Task: estimate the r²SCAN result for Ag₃FO₄S [P4̄3m].
Answer: compression modulus 74 GPa

Task: estimate the MACE-MPA-0+D3(BJ) (machine-learned potential) result for InGa4As2Sb3 [Imm2].
Answer: compression modulus 54 GPa

Q: What does r²SCAN give for Al₂Pt₉V [P4/mmm]?
A: The compression modulus is 251 GPa.

Q: What does r²SCAN give for Sc4AsS3 [Cmmm]?
A: The compression modulus is 101 GPa.

Task: estimate the PET-MAD-S 1.6 (machine-learned potential) result for Cs₂S₄Sn₂Sr [C2/m].
Answer: compression modulus 20 GPa

Task: estimate the r²SCAN result for L21 Cu₂InSm.
Answer: compression modulus 91 GPa

Q: What does r²SCAN give for Mg₃N₆Sn₂Ti [Pmc2₁]?
A: The compression modulus is 139 GPa.

Task: estimate the r²SCAN result for Al₂FeOsTa₂ [P4/mmm].
Answer: compression modulus 196 GPa

Q: What does BLYP give for CsCdCl2Br [P4/mmm]?
A: The compression modulus is 24 GPa.

Task: estimate the PBEsol result for RuAgCu2 [P3m1].
Answer: compression modulus 184 GPa

Task: estimate the r²SCAN result for Ga₂Mg₄Y [P4₂/mnm].
Answer: compression modulus 54 GPa

Q: What does r²SCAN give for CaAu6Zn2 [P6/mmm]?
A: The compression modulus is 95 GPa.

Q: What does r²SCAN give for CuMoPd₆ [P4/mmm]?
A: The compression modulus is 201 GPa.

Q: What does r2SCAN+rVV10 give for C16H28Mg3N2O24 [P-1]?
A: The compression modulus is 35 GPa.

Q: What does r²SCAN give for Sc2Ti4Al3C3 [C2/c]?
A: The compression modulus is 128 GPa.

Task: estimate the PET-OMat-S (machine-learned potential) result for Ag2HgGeS4 [I-42m].
Answer: compression modulus 52 GPa

Task: estimate the PBEsol result for Fe₃Pt [I4/mmm].
Answer: compression modulus 179 GPa

Task: estimate the r²SCAN result for Y2MgS4 [Pnma].
Answer: compression modulus 66 GPa

Task: estimate the r²SCAN result for CsCl-type FeTi.
Answer: compression modulus 207 GPa

Task: estimate the r²SCAN result for Hf₃Pd₂Zn [P4mm].
Answer: compression modulus 144 GPa

Q: What does r²SCAN give for HfIr₂Si [Cmcm]?
A: The compression modulus is 255 GPa.

Q: What does r²SCAN give for Al₅Cu₂Ni₂Ru [P4mm]?
A: The compression modulus is 165 GPa.

Q: What does r²SCAN give for BaO₃Os [P6₃/mmc]?
A: The compression modulus is 141 GPa.

Q: What does r2SCAN+rVV10 give for La2IrSi3 [Fmmm]?
A: The compression modulus is 106 GPa.